phenakite-type BeP2N4
functional: r²SCAN
lattice thermal conductivity in its best direction at 300 K by the Boltzmann equation in r2SCAN: 124.59 W/(m K)
rise in the lattice thermal conductivity in r2SCAN at 300 K with one isotope of each element: 0.13 %

monoclinic BiScO4 (P2/c, No. 13)
functional: r²SCAN
lattice thermal conductivity in its best direction at 300 K by the Boltzmann equation in r2SCAN: 12.41 W/(m K)